Simulation summary

At the r²SCAN level, BaSr$_{2}$Mg$_{3}$O$_{6}$ [C2, monoclinic] (+4.5% shear strain between [100] and [010]) shows an electron effective mass m* of 0.43 m0.
According to r²SCAN, La$_{5}$Rh$_{2}$Sn [I4/mcm, tetragonal] has a ρ × λ (worst axis) of 45.8 ×10⁻¹⁶ Ω m² and a transport spin polarization of 1 %.
At the r²SCAN level, V$_{4}$InC$_{2}$P [P-6m2, hexagonal] shows an intraband plasma frequency of 3.10 eV, a root-mean-square Fermi velocity of 2.84 ×10⁵ m/s, a λ × ρ$_{0}$ of 16.0 ×10⁻¹⁶ Ω m², a minimum plasma energy ħω_p of 2.38 eV, a ħω_p (max) of 3.40 eV and a resistivity–mean free path product along the best axis of 13.4 ×10⁻¹⁶ Ω m².
At the r2SCAN+rVV10 level, C24H20N2O12 [P-1] shows an E$_{hull}$ of 168 meV per atom, a cohesive energy of the solid of 5.23 eV atom⁻¹ and a ρ of 1.65 g cm⁻³.
According to HSE06+SOC, mobile electrons in LiGaW$_{2}$O$_{8}$ [P2/c, monoclinic] has a max. power factor/τ (T = 300 K) of 8.3 ×10¹⁰ W/(m K² s), a max. power factor/τ (T = 600 K) of 11 ×10¹⁰ W/(m K² s) and a max. power factor/τ (T = 900 K) of 11 ×10¹⁰ W/(m K² s).
According to r2SCAN+rVV10, Au(100) deposited on BaS(100) has a minimum distance across the interface d$_{min}$ of 2.70 Å and an interfacial dipole shift of 2.31 eV.
According to r²SCAN, the (10-11) facet of YNi$_{5}$ [P6/mmm, hexagonal] (terminated by a half layer of Ni over Ni and YNi$_{2}$) has an isotropic part of the surface stress tensor (positive for tension) of 1.1 N/m.
At the HSE level, Cd$_{4}$ZnSe$_{5}$ [I-4, tetragonal] (-3.6% biaxial strain in the (001) plane, other dimensions held) shows a calculated smallest valence-to-conduction band gap at the same k-point of 1.776 eV, a directionally averaged hole effective mass (harmonic mean) of 0.276 m0, a total energy per atom referenced to zero strain of 29.28 meV per atom and a mean biaxial stress (tension positive) of -4.789 GPa.
According to r²SCAN, BaAgF$_{4}$ [C2/c, monoclinic] has a hydrostatic pressure coefficient of the energy gap of 19.4 meV/GPa, a calculated bandgap volume deformation potential α$_{V}$ of -0.49 eV, a calculated hydrostatic deformation potential of the lowest direct gap (dE/d ln V) of -1.85 eV, a logarithmic derivative of the magnetic moment with respect to volume of -0.10 and a modulus of hydrostatic compression of 25.2 GPa.
According to r²SCAN, ScRh$_{6}$Ge$_{4}$ [P-6m2, hexagonal] has an ε$_{2}$^inter(0.5 eV) of 49, an ε$_{2}$^inter(0.75 eV) of 44, an ε$_{2}$^inter(1 eV) of 36, an ε$_{2}$^inter(1.25 eV) of 37, an ε$_{2}$^inter(1.5 eV) of 27 and an ε$_{2}$^inter(2 eV) of 21.
According to r²SCAN, Ba2Rh4Sn3Bi [P-4m2] has a Bi NQCC (absolute value) of 381 MHz and a frequency of the uppermost Bi NQR line of 63.5 MHz.
At the r2SCAN+rVV10 with HSE06 band edges level, Zn vacancy in ZnInGeAs3 [Cm] (remark: further charges may be stable) shows an ε(2-/-) − E$_{v}$ of 0.09 eV and an E$_{c}$ − ε(2-/-) of 0.21 eV.